{"compound": "hexagonal Th₅Pb₃(101̄2) surface", "space_group": "P6₃/mcm", "method": "RPBE", "remark": "on (10−12), next to Th", "barrier to splitting gaseous NH3 in RPBE [eV]": 0.08, "barrier to splitting adsorbed NH3 in RPBE [eV]": 0.77, "transition-state energy for splitting NH3 in RPBE [eV]": 0.082, "energy of NH3's fragments side by side in RPBE [eV]": -2.15}